{"compound": "SrLa2MnO6", "space_group": "P21/c", "method": "r²SCAN+U", "unit-cell volume (Z = 4) [Å³]": 549.6}